First-principles data

According to r2SCAN+rVV10, Fd-3m PrMg2(111) on I4/m CsAgO(100) has a shortest distance across of 2.00 Å and an interface dipole of 2.16 eV.
According to r2SCAN meta-GGA, monoclinic In₇Cu₁₀ [C2/m] has a mean Bader basin volume (Cu) of 13.8 Å³ and a mean Bader basin volume (In) of 19.4 Å³.
According to r2SCAN+U ΔSCF, scaled to measurement, orthorhombic strontium thioaluminate [Cccm] has an estimated energy of Ce³⁺'s lowest 4f-5d absorption of 3.20 eV.
At the r2SCAN+rVV10 level, BaTiF₆(011̄2) on an InBO₃(101̄4) substrate shows a work of separation of 0.93 J/m², a shortest distance across of 2.13 Å and an interface dipole of -0.13 eV.
At the r2SCAN meta-GGA level, cubic InNi₄Se₈ [F4̄3m] shows a states at the Fermi level of 0.28 per eV per atom.
According to r2SCAN+rVV10, a neutral Ag vacancy in orthorhombic AgSbTe [Pnma] (at the Ag-rich extreme) has a formation energy of 0.09 eV.
At the r2SCAN with spin–orbit coupling level, free holes in trigonal VAgTeO₆ [P3̄1c] (remark: The undoped crystal's own electrons and holes change the coefficient by 10 μV/K or more up to 10¹⁹ per cm³ at 300 K, up to 10²⁰ at 600 K and up to 10²¹ at 900 K, and the second set's often at heavier doping and lower temperature too. Those values, of which some even have their sign reversed, hang on the gap, and on giving electrons and holes the same relaxation time. r2SCAN usually makes a gap too narrow. HSE06 gives these bands a gap of 1.08 eV) shows a highest power factor over relaxation time (300 K) of 13 ×10¹⁰ W/(m K² s), a highest power factor over relaxation time (600 K) of 22 ×10¹⁰ W/(m K² s) and a highest power factor over relaxation time (900 K) of 17 ×10¹⁰ W/(m K² s).
At the r2SCAN meta-GGA level, orthorhombic C₄H₇NO₂S [P2₁2₁2₁] shows a r2SCAN gap without the coupling of 4.79 eV.
At the r2SCAN meta-GGA level, orthorhombic PtRu₃Ti₄ [Pmmm] shows a bulk modulus of 222 GPa.
According to PBEsol, for the best-conducting or the mean polarisation, LiMgPtGe [F-43m] (wavelength: 633, thickness: 10) has an energy of the lowest plasmon for the best-conducting or the mean polarisation of 1.95 eV.
According to r2SCAN+rVV10 with HSE06 band edges, a TaN(110) contact to 1L-WSi₂N₄ (remark: the sheet didn't stay whole; this method failed a lab check: a barrier's change between two contacts, against spectra) has an electron barrier of 0.569 eV and a hole barrier of 2.13 eV.
At the ensemble Monte Carlo (on r2SCAN's valleys corrected by HSE06) level, CuPt-ordered GaInP₂ (bands: hse06, direction: slowest, kelvin: 300, field: 20, length: 50) shows a maximum drift velocity of electrons, in the slowest direction of 1.54 10⁷ cm/s, a field at which electrons reach 90% of their maximum velocity, in the slowest direction of 12 kV/cm, a fall of the electrons' velocity between the field of its maximum and twice that field, in the slowest direction of 20 %, a drift velocity of electrons at 20 kV/cm, in the slowest direction of 1.53 10⁷ cm/s, a mean energy of electrons at 20 kV/cm, in the slowest direction of 0.143 eV and a mean velocity of electrons over their first 50 nm at 20 kV/cm, in the slowest direction of 1.35 10⁷ cm/s.
According to r2SCAN meta-GGA, orthorhombic Al₂Ga₄Sr [Immm] has an interband ε2 (0.5 eV) of 12, an interband ε2 (0.75 eV) of 11, an interband ε2 (1 eV) of 21, an interband ε2 (1.25 eV) of 28, an interband ε2 (1.5 eV) of 31 and an interband ε2 (2 eV) of 35.
At the SOGGA level, cubic NbAlMg₂O₆ [Fm3̄m] (remark: without LO-TO splitting) shows a highest zone-center phonon frequency of 948 cm-1.
According to r2SCAN meta-GGA, tetragonal CuMgCa₅ [P4/mmm] has a mean Bader charge (Ca) of 1.09 e, a mean Bader charge (Mg) of -2.45 e and a mean Bader charge (Cu) of -2.99 e.
According to r2SCAN meta-GGA, orthorhombic barium disilicide has a density of 3.64 g/cm³, an energy above competing phases of -31 meV/atom and a cohesive energy of 4.25 eV/atom. When BaSi2 (Pnma) is measured, the density is 3.68 g/cm³ (orthorhombic BaSi2 type).
According to r2SCAN with HSE06 band edges, U vacancy in Ba2CaUO6 [C2/m] (remark: further charges may be stable) has a transition level above valence band (+4/+3) of 0.17 eV, a transition level below conduction band (+4/+3) of 3.94 eV, a transition level above valence band (+3/+2) of 1.01 eV, a transition level below conduction band (+3/+2) of 3.10 eV, a transition level above valence band (+2/0) of 2.01 eV and a transition level below conduction band (+2/0) of 2.10 eV.
At the AMSET without the carriers' screening of phonons (r2SCAN's bands fitted to HSE06's, with spin-orbit coupling) level, tetragonal CdTl₂SiTe₄ [I4̄2m] (temperature: 600, bands: hse06, carriers: electrons, doping: 19) shows a Seebeck coefficient with 10¹⁹ electrons per cm³ at 600 K by AMSET of -352 μV/K, a peak power factor with electrons at 600 K by AMSET of 7.7 μW/(cm K²), a peak power factor with electrons at 600 K by AMSET along the best axis of 10.5 μW/(cm K²), a ratio of the best axis's peak power factor with electrons at 600 K by AMSET to the worst axis's at that doping of 1.6 and a peak figure of merit with electrons at 600 K for an assumed lattice of 0.30.
According to r2SCAN meta-GGA, hexagonal Ir₃ZrB₂ [P6/mmm] has a states at the Fermi level per eV per atom of its element (Zr 4d) of 0.49, a states at the Fermi level per eV per atom of its element (Ir 5d) of 0.38 and a states at the Fermi level per eV per atom of its element (B 2p) of 0.12.
At the HISS level, monoclinic WTa₂O₈ [Cm] ((001) plane strained biaxially by +2.25%) shows a lowest optical phonon at the zone centre (negative if imaginary) of -348.9 cm⁻¹.
At the r2SCAN meta-GGA level, rhombohedral U₃PaCs₂O₁₂ [R3̄m] shows a sizes of spin moments (with spin-orbit coupling, U) of 0.24 μB and a net spin moment (with spin-orbit coupling) of 0.83 μB per formula unit.
According to r2SCAN meta-GGA, tetragonal rutile tin dioxide (at 300 kelvin) has a frequency below which heat is carried (50%) of 104 cm-1 and a frequency below which heat is carried (90%) of 231 cm-1.
At the r2SCAN+U level, monoclinic FeTl₂P₂O₆ [C2/m] shows a distance to the next valence band of its spin of 0.59 eV.
At the r2SCAN meta-GGA level, cubic Ru₄Cu₃LaO₁₂ [Im3̄] shows a net magnetic moment of 0.20 μB/atom.